First-principles data

K3ScOs2O9 (space group P-3m1) by r²SCAN -> avg. Bader charge (K) 0.84 e, avg. Bader charge (Sc) 2.10 e, avg. Bader charge (Os) 2.55 e, avg. Bader charge (O) -1.08 e
MgZnPbAs₂ (space group P3m1, no. 156) by r²SCAN shifted to the HSE06 gap -> refractive index perpendicular to the c axis at 589 nm 5.37, RI at 589 nm (along c) 5.41
elpasolite Cs₂KFeF₆ by r²SCAN+U -> frequency of the highest phonon mode 514 cm-1, phonon band center 201 cm-1, Debye temperature Θ_D based on the mean phonon frequency ⟨ω⟩ 385 K, widest gap in the phonon density of states 70 cm-1, zero-point vibrational energy (ZPVE) 37.3 meV per atom, specific heat c_v at 298 K 0.473 J g⁻¹ K⁻¹
AgPb₂Cl₅ (space group C2/c, no. 15) by r²SCAN+rVV10 -> average Bader volume per Ag atom 18.6 Å³, average Bader volume per Pb atom 22.9 Å³, average Bader volume per Cl atom 27.3 Å³
MgHgSe₂ (space group C2/m, no. 12) by r²SCAN+rVV10 -> m*_h,b 0.33 m_0, hole effective mass at 6° from [101] 0.86 m_0, hole effective mass along [101̄] 13 m_0
Y₂In₂GaN₅ (space group R3̄m, no. 166), -0.75% biaxial strain parallel to (101̄0) by HSE -> lowest zone-center optical phonon frequency (negative if imaginary) 46.19 cm-1
In₄Ga₃P₃As₄ (space group R3m, no. 160) by DFT-LDA (remark: doubtful: it includes the strain energy of another functional's geometry) -> E_form -0.23 eV atom⁻¹
LaIn (space group Cmcm, no. 63) by r²SCAN -> CIE L* 78, color coordinate a* -4, CIE b* 7, CIELAB chroma 8
InSe/PtTeS heterobilayer by r²SCAN+rVV10 -> binding energy between the layers 13.76 meV/Å², interlayer spacing 3.312 angstrom, interface dipole (ID) -0.197 eV
indium metal (In) (space group I4/mmm, no. 139), uniaxial strain ε = +1.6% along [110] by HSE -> electronic DOS in a window of about ±0.2 eV centered on the Fermi energy 0.370 states/eV per atom, ⟨v_F⟩ 18.02 10⁵ m/s
GeS₁.₅Se₀.₅ (space group Fdd2, no. 43), random substitutional alloy by HSE -> calculated band gap including spin-orbit coupling 3.03 eV
TlBa₂DyS₅ (space group Cmc2₁, no. 36) by HSE (remark: 4f levels left out) -> calculated smallest direct band-gap energy E_g,dir 1.69 eV, calculated band gap including spin-orbit coupling 1.66 eV, calculated minimum direct band gap with spin-orbit coupling 1.66 eV